First-principles data

## orthorhombic TaW₂Mo₂ (Fmm2)
PET-OMAD-S (machine-learned potential) results
cell volume (Z = 4): 317.8 Å³

## tetragonal LaAuZn₂Ge (I4mm)
vdW-DF-C09 results
volume of the unit cell: 197.2 Å³
number of atoms in the cell: 10